PET-OMAD-S (machine-learned potential) predicts that ScAlN2 (R3m) has an entropy at 298.15 K of 54.20 J/(mol K).